Simulation summary

Calculations on Na12Rb2Te7 in P-6 with r2SCAN+rVV10 yield a Bader volume averaged over Rb sites of 31.8 Å^3, a Bader volume averaged over Na sites of 10.9 Å^3 and a Bader volume averaged over Te sites of 65.5 Å^3.

Calculations on NaScSnCl6 in P-31c with r2SCAN+rVV10 yield a Bader volume averaged over Na sites of 8.8 Å^3, a Bader volume averaged over Sc sites of 9.7 Å^3, a Bader volume averaged over Sn sites of 22.4 Å^3 and a Bader volume averaged over Cl sites of 31.9 Å^3.

Calculations on Rb5Te2Br2 in Cmce with r2SCAN+rVV10 yield a Bader volume averaged over Rb sites of 30.3 Å^3, a Bader volume averaged over Te sites of 56.8 Å^3 and a Bader volume averaged over Br sites of 50.1 Å^3.

Calculations on Al3Zn2Sc3 in Cmcm with r2SCAN yield a Bader volume averaged over Sc sites of 12.8 Å^3, a Bader volume averaged over Zn sites of 25.5 Å^3 and a Bader volume averaged over Al sites of 20.0 Å^3.

Calculations on Al18Mo2Mg3 in Fd-3m with r2SCAN yield a Bader volume averaged over Mg sites of 7.3 Å^3, a Bader volume averaged over Mo sites of 33.7 Å^3 and a Bader volume averaged over Al sites of 16.5 Å^3.

With r2SCAN, we obtain for C36 Laves phase Cr2Ti a Bader volume averaged over Ti sites of 10.4 Å^3 and a Bader volume averaged over Cr sites of 14.6 Å^3.

Calculations on Cu2NiTa in Pmmn with r2SCAN yield a Bader volume averaged over Ta sites of 13.3 Å^3, a Bader volume averaged over Ni sites of 12.8 Å^3 and a Bader volume averaged over Cu sites of 12.3 Å^3.

Calculations on TiAlCsO4 in Imm2 with r2SCAN yield a Bader volume averaged over Cs sites of 38.1 Å^3, a Bader volume averaged over Al sites of 3.5 Å^3, a Bader volume averaged over Ti sites of 8.4 Å^3 and a Bader volume averaged over O sites of 19.3 Å^3.

Calculations on Al6MgO10 in Cm with r2SCAN yield a Bader volume averaged over Mg sites of 4.9 Å^3, a Bader volume averaged over Al sites of 3.3 Å^3 and a Bader volume averaged over O sites of 13.4 Å^3.

Calculations on PtBiTe in Pmn21 with r2SCAN+rVV10 yield a Bader volume averaged over Bi sites of 26.3 Å^3, a Bader volume averaged over Pt sites of 23.2 Å^3 and a Bader volume averaged over Te sites of 28.7 Å^3.

Calculations on Ir3SmB2 in P6/mmm with r2SCAN yield a Bader volume averaged over Sm sites of 15.8 Å^3, a Bader volume averaged over Ir sites of 17.1 Å^3 and a Bader volume averaged over B sites of 7.1 Å^3.

With r2SCAN+rVV10, we obtain for C6H6ClN in P21/c a Bader volume averaged over C sites of 10.0 Å^3, a Bader volume averaged over H sites of 6.2 Å^3, a Bader volume averaged over N sites of 15.8 Å^3 and a Bader volume averaged over Cl sites of 29.2 Å^3.

Calculations on Ca6Si2Sb in Immm with r2SCAN yield a Bader volume averaged over Ca sites of 17.8 Å^3, a Bader volume averaged over Si sites of 38.9 Å^3 and a Bader volume averaged over Sb sites of 60.2 Å^3.

With r2SCAN, we obtain for Al5Ru6Si in Cmmm a Bader volume averaged over Ru sites of 20.4 Å^3, a Bader volume averaged over Al sites of 4.8 Å^3 and a Bader volume averaged over Si sites of 10.6 Å^3.

Calculations on RaTeO3 in P21/m with r2SCAN yield a Bader volume averaged over Ra sites of 28.5 Å^3, a Bader volume averaged over Te sites of 19.2 Å^3 and a Bader volume averaged over O sites of 17.5 Å^3.

With r2SCAN, we obtain for Hf10Ge7 in P-31m a Bader volume averaged over Hf sites of 15.7 Å^3 and a Bader volume averaged over Ge sites of 23.0 Å^3.

With r2SCAN+U, we obtain for Sr4CuMn2O9 in P1 a Bader volume averaged over Sr sites of 16.1 Å^3, a Bader volume averaged over Cu sites of 11.5 Å^3, a Bader volume averaged over Mn sites of 6.5 Å^3 and a Bader volume averaged over O sites of 13.2 Å^3.

Calculations on SnNiS in P213 with r2SCAN yield a Bader volume averaged over Ni sites of 12.6 Å^3, a Bader volume averaged over Sn sites of 19.1 Å^3 and a Bader volume averaged over S sites of 19.3 Å^3.

With r2SCAN, we obtain for RhCoCa2N2 in Pmmm a Bader volume averaged over Ca sites of 12.6 Å^3, a Bader volume averaged over Co sites of 18.1 Å^3, a Bader volume averaged over Rh sites of 23.0 Å^3 and a Bader volume averaged over N sites of 13.5 Å^3.

With r2SCAN, we obtain for Ca4IrGa in C2/c a Bader volume averaged over Ca sites of 17.8 Å^3, a Bader volume averaged over Ir sites of 38.6 Å^3 and a Bader volume averaged over Ga sites of 60.0 Å^3.

Calculations on Ga5Pd2Mg4 in P2/m with r2SCAN yield a Bader volume averaged over Mg sites of 6.2 Å^3, a Bader volume averaged over Pd sites of 24.9 Å^3 and a Bader volume averaged over Ga sites of 23.6 Å^3.

With r2SCAN+rVV10, we obtain for C16H16Cl2N4 in P-1 a Bader volume averaged over C sites of 9.3 Å^3, a Bader volume averaged over H sites of 6.7 Å^3, a Bader volume averaged over N sites of 14.4 Å^3 and a Bader volume averaged over Cl sites of 30.5 Å^3.

Calculations on CaCo2O4 in I41/a with r2SCAN+U yield a Bader volume averaged over Ca sites of 11.2 Å^3, a Bader volume averaged over Co sites of 8.9 Å^3 and a Bader volume averaged over O sites of 12.1 Å^3.

Calculations on C14H8O2N2Br2 in P-1 with r2SCAN+rVV10 yield a Bader volume averaged over C sites of 9.3 Å^3, a Bader volume averaged over H sites of 4.8 Å^3, a Bader volume averaged over O sites of 15.5 Å^3, a Bader volume averaged over N sites of 14.4 Å^3 and a Bader volume averaged over Br sites of 35.5 Å^3.

Calculations on URhRbSe3 in Cmcm with r2SCAN+rVV10 yield a Bader volume averaged over Rb sites of 26.5 Å^3, a Bader volume averaged over Rh sites of 19.6 Å^3, a Bader volume averaged over U sites of 19.3 Å^3 and a Bader volume averaged over Se sites of 30.3 Å^3.

Calculations on Y2CoPdAl4 in Amm2 with r2SCAN yield a Bader volume averaged over Y sites of 16.2 Å^3, a Bader volume averaged over Co sites of 28.1 Å^3, a Bader volume averaged over Pd sites of 31.4 Å^3 and a Bader volume averaged over Al sites of 14.0 Å^3.

Calculations on RbYP2O7 in P21/c with r2SCAN yield a Bader volume averaged over Rb sites of 27.7 Å^3, a Bader volume averaged over Y sites of 12.5 Å^3, a Bader volume averaged over P sites of 2.8 Å^3 and a Bader volume averaged over O sites of 17.7 Å^3.

Calculations on Mn5SO12H8 in P-1 with r2SCAN+U yield a Bader volume averaged over Mn sites of 10.4 Å^3, a Bader volume averaged over H sites of 2.5 Å^3, a Bader volume averaged over S sites of 3.6 Å^3 and a Bader volume averaged over O sites of 15.2 Å^3.

With r2SCAN, we obtain for ZrMn2Al5 in I4/mmm a Bader volume averaged over Zr sites of 16.4 Å^3, a Bader volume averaged over Mn sites of 16.6 Å^3 and a Bader volume averaged over Al sites of 14.6 Å^3.

Calculations on ZnAu2MgLa in I-4m2 with r2SCAN yield a Bader volume averaged over La sites of 22.6 Å^3, a Bader volume averaged over Mg sites of 6.5 Å^3, a Bader volume averaged over Au sites of 30.6 Å^3 and a Bader volume averaged over Zn sites of 18.4 Å^3.

Calculations on YCu3O2(SeO3)2Cl in Pmmn with r2SCAN+U yield a Bader volume averaged over Y sites of 12.5 Å^3, a Bader volume averaged over Cu sites of 10.5 Å^3, a Bader volume averaged over Se sites of 15.2 Å^3, a Bader volume averaged over Cl sites of 30.3 Å^3 and a Bader volume averaged over O sites of 13.0 Å^3.

With r2SCAN, we obtain for Pt6Sr2SiB in R-3m a Bader volume averaged over Sr sites of 16.9 Å^3, a Bader volume averaged over Pt sites of 21.6 Å^3, a Bader volume averaged over Si sites of 11.3 Å^3 and a Bader volume averaged over B sites of 6.0 Å^3.